DFT results

Calculations on TaCu2 in Cmcm with r2SCAN meta-GGA yield a unit cell volume of 165.6 Å³ and a number of atoms in the cell of 12.

Calculations on PtGe2 in Pnnm with DFT (PBE) yield a unit cell volume (6 atoms) of 111.0 Å³ and a volume per atom of 18.50 Å³.

Calculations on HfMnAu4 in C2/m with HISS yield a unit cell volume (Z = 2) of 214.7 Å³.

With HSE06 hybrid DFT, we obtain for YNiIn2 in Cmcm a unit cell volume of 329.8 Å³ and a number of formula units Z of 4.

Calculations on SrAu2B2 in Fddd with DFT (PBEsol) yield a unit cell volume (40 atoms) of 666.2 Å³.

With r2SCAN+SOC, we obtain for Na3Ir3Se5S in Cm a unit cell volume (Z = 2) of 481.6 Å³.

With r2SCAN+U+rVV10, we obtain for simple hexagonal Sn a unit cell volume of 27.04 Å³ and a number of atoms in the cell of 1.

Calculations on Sc3GeC in Pm-3m with r2SCAN meta-GGA yield a unit cell volume of 87.15 Å³ and a number of formula units Z of 1.